Computed values

Crystal, Space group, Theory, Resistivity times mean free path [10⁻¹⁶ Ω m²], "Resistivity times mean free path, along the best axis [10⁻¹⁶ Ω m²]", "Resistivity times mean free path, along the worst axis [10⁻¹⁶ Ω m²]", "Spin polarisation of the current, negative for the minority spin [%]"
tetragonal Hf₃Si₂, P4/mbm, DFT-r2SCAN, 14.8, 11.4, 17.4, 0.00